Computed values

tetragonal GaLa3O in P4/mmm | DFT-r2SCAN | free-carrier plasma frequency 3.97 eV | r.m.s. Fermi speed 3.95 ×10⁵ m/s | product of electrical resistivity ρ and carrier mean free path λ 13.4 ×10⁻¹⁶ Ω m² | min. plasma freq. 3.05 eV | maximum plasma frequency 4.36 eV | ρλ product along the best axis 11.3 ×10⁻¹⁶ Ω m²